{"formula": "Ta3NbW2", "sg": "P4/mmm, no. 123", "xc": "r2SCAN", "spectral width of the hyperbolic regime [eV]": 0.00, "average interband dielectric loss factor ε″ over the 800–2500 nm band": 35}
{"formula": "Ca2Al2O5", "sg": "Ima2", "case": "interstitial O", "xc": "r²SCAN with HSE06 band edges", "remark": "further charges may be stable", "number of singly occupied orbitals in the 0 charge state": 0.00, "number of singly occupied orbitals in the -1 charge state": 1, "number of singly occupied orbitals in the -2 charge state": 0.00}
{"formula": "In2O3", "case": "O migration by the vacancy mechanism, bixbyite, charge +2", "xc": "RPA+ on r²SCAN's orbitals", "remark": "not checked against measurements", "migration energy for a single jump over the shortest distance (2.81 Å) [eV]": 0.88}
{"formula": "Ba5Mg4Au4", "sg": "I4/m, no. 87", "xc": "r2SCAN", "remark": "metallic, and in good metals electrons carry most of the heat", "bulk-to-shear modulus ratio": 3.01, "longitudinal speed of sound [km/s]": 2.68, "transverse sound velocity [km/s]": 1.28, "average elastic wave velocity vm [km/s]": 1.44, "ΘD [K]": 137, "glass limit of κ_lat [W/mK]": 0.30}
{"formula": "FePdCu", "sg": "C2/m, no. 12", "xc": "r²SCAN + SOC", "Cu orbital magnetic moment (spin quantization axis along b) [μ_B]": 0.005}
{"formula": "hafnium titanate", "sg": "I41/amd, no. 141", "xc": "r2SCAN", "εs": 23.1, "measured": "HfTiO4 (phase not stated): static permittivity 34.6 (ceramic, furnace-cooled (low) form)"}
{"formula": "BaYSb", "sg": "I4/mmm, no. 139", "xc": "PBEsol", "calculated electronic band gap [eV]": 0.00}
{"formula": "V3Mn2Fe", "sg": "P4/mmm, no. 123", "xc": "r2SCAN", "wavelength of the dip in reflectivity [nm]": 700, "reflectance at the dip [%]": 47}
{"formula": "monoclinic zirconia", "case": "interstitial Mo", "xc": "r²SCAN with HSE06 band edges", "remark": "further charges may be stable", "charge-state transition level (6+/5+) referenced to the VBM [eV]": 0.70, "charge-state transition level (6+/5+) under the CBM [eV]": 4.51, "charge-state transition level (5+/4+) referenced to the VBM [eV]": 1.62, "charge-state transition level (5+/4+) under the CBM [eV]": 3.58, "charge-state transition level (4+/3+) referenced to the VBM [eV]": 2.03, "charge-state transition level (4+/3+) under the CBM [eV]": 3.17}
{"formula": "Hf3CuBi", "sg": "C2/m, no. 12", "xc": "r2SCAN", "average Bader volume per Hf atom [Å³]": 18.4, "average Bader volume per Cu atom [Å³]": 18.7, "average Bader volume per Bi atom [Å³]": 31.5}
{"formula": "Sr2CuPdAl6", "sg": "Amm2, no. 38", "xc": "PET-MAD-S 1.6 (machine-learned potential)", "atomic volume [Å³ per atom]": 20.6}
{"formula": "CoPd3", "sg": "I4/mmm, no. 139", "xc": "r2SCAN", "real relative permittivity (n² − k²) at 633 nm": -14, "imaginary part of the dielectric function at 633 nm": 24}